Simulation summary

Within PBEsol, ZnZr2Sn (space group I4/mmm) is found to have a room-temperature resistivity of 23.5 μΩ·cm.
crystalline ScTaC2 on amorphous Al2O3 with 2 O/nm² between them was studied in r²SCAN (remark: a learned potential made the glass; this method failed its lab check), where its effective work function equals 3.823 eV.
Within MS0, IrAgCuGa (space group F-43m) (on the lattice of IrPdCuGa) is found to have a density of states within about 0.2 eV of the Fermi energy of 0.346 states/eV per atom and an average Fermi velocity of 7.703 10⁵ m/s.
Heusler Pd2TiSn (space group Fm-3m) (double counting: fixed, bands: pbesol, kelvin: 600) was studied in PBEsol+DMFT at 600 K with a fixed double counting, where its magnetic-ion contribution to the states at the poorer edge of the DMFT gap (0 if there is no gap or a wide band sets it) equals 0.00 %.
a film of Ni (111) on C (110) (diamond structure) was studied in r2SCAN+rVV10 (remark: this method failed its lab check), where its work of interfacial separation per unit area equals 5.06 J m⁻², its work of adhesion Wad (at most 2γ_metal) equals 4.94 J m⁻² and its wetting angle θ equals 0 degrees. Experiment gives Ni on C (graphite) a work of adhesion of 2.63 J/m² (1823 K, liquid metal, contact angle).
Within r2SCAN+rVV10, Br2IK5O (space group Immm) is found to have a mean atomic volume of 33.0 Å³/atom.
NaBr (sodium bromide) (space group F-43m) was studied in r2SCAN+rVV10, where its compression modulus equals 16 GPa. Experiment gives NaBr (Fm-3m) a bulk modulus of 19.9 GPa (298 K).
Within r²SCAN, Na5UO5 (sodium uranium oxide) (space group C2/m) is found to have a thermal-conductivity-weighted median phonon mean free path at room temperature from r2SCAN BTE calculations of 30.9 nm and a r2SCAN BTE 4ph share of heat-carrying phonon scattering at room temperature of 7.1 %.
A (11-20)-oriented surface of Zn2InSb2 (zinc indium antimonide) (space group P-3m1) (8.6 Å slab) was studied in PBEsol, where its electron work function equals 4.65 eV.
amorphous Al/Nb-doped Ta2O5 (12 cation % Al and 8 cation % Nb) was studied in r2SCAN+rVV10 (remark: a learned potential made the glass), where its constant-volume specific heat (harmonic approximation, 500 K) equals 0.380 J/g·K and its constant-volume specific heat (harmonic approximation, 600 K) equals 0.395 J/g·K.
Within r2SCAN+rVV10, Br4O3Rb10 (space group I4/mmm) is found to have a splitting of the top two valence bands of 0.00 eV.
Tb on Zn's site in Zn2GeSiP4 (space group I-4) (site 2c at 0 0.5 0.25, in the growth that favours it most) was studied in r2SCAN with HSE06 band edges, where its energy of defect formation with the Fermi level at the gap centre equals 2.37 eV.
the Tm-Pt-Ga compound Tm3Pt2Ga9 (space group Immm) was studied in r²SCAN, where its mean atoms-in-molecules (AIM) charge on Tm equals 1.59 e, its mean atoms-in-molecules (AIM) charge on Pt equals -1.47 e and its mean atoms-in-molecules (AIM) charge on Ga equals -0.20 e.
A neutral Sb-on-As antisite (Sb_As) (next to 1 Al and 3 Ga) in Al2AsGa2Sb3 (space group Pm) (supercell size: 32 atoms, reference: pure elements) was studied in PBEsol, where its defect formation enthalpy ΔHf equals 0.34 eV.
Cr on Li's site in LiH (space group Fm-3m) was studied in HSE06, where its (4+/5+) defect level above the top of the valence band equals 0.04 eV, its (4+/5+) defect level below the bottom of the conduction band equals 3.93 eV, its (2+/4+) defect level above the top of the valence band equals 0.13 eV, its (2+/4+) defect level below the bottom of the conduction band equals 3.84 eV, its (+/2+) defect level above the top of the valence band equals 2.25 eV and its (+/2+) defect level below the bottom of the conduction band equals 1.72 eV.
Within r²SCAN, a dilute Zn solute in HfMn6Ge6 (space group P6/mmm) (remark: it replaces Ge; with a chemical potential of 0.0 eV for the replaced atom) is found to have a solution energy referenced to the solute's elemental chemical potential of 0.49 eV.